Calculated properties

Formula	Symmetry	Case	Theory	Remark	Result
VTaCSe2	P3m1, no. 156	+1.5% equibiaxial strain in (11-20)	rVV10	-	lowest optical-branch frequency at the BZ center (negative for an imaginary mode) 96.84 1/cm
α-tin selenide	Pnma, no. 62	Sn on the Se site (Sn_Se), at the defect's most favorable μ limit	r²SCAN+rVV10 with HSE06 band edges	-	E_f(q = +1, E_F = E_VBM) 1.36 eV; E_f(q = 0, E_F = E_VBM) 1.57 eV; E_f(q = -1, E_F = E_VBM) 2.10 eV; E_f(q = -2, E_F = E_VBM) 2.81 eV
ZrCu2Si2	I4/mmm	-	GGA-PBEsol	-	calculated band gap E_g 0.00 eV
Rb(H2SeO3)(HSeO3)	P2_12_12_1, no. 19	-	r2SCAN meta-GGA	has imaginary modes; without LO-TO splitting	highest Γ-point phonon frequency 2991 1/cm
C26H24CuF2N4O8	P-1	-	r²SCAN+rVV10	-	closest C–C contact distance 1.38 Å; shortest Cu–O distance 1.94 Å
gallium vanadate	I-4, no. 82	-	r2SCAN meta-GGA	-	compression modulus 9 GPa
Ca4TiN4	P-1, no. 2	La dopant on a Ca site (La_Ca), 2i position, fractional coordinates 0.26, 0.77, 0.52	r²SCAN with HSE06 band edges	further charges may be stable	number of unpaired electrons in the +1 charge state 0.00; number of unpaired electrons in the 0 charge state 1
Zr3C2N	I4/mmm	-	GGA-PBEsol	-	average volume per atom 12.4 Å3/atom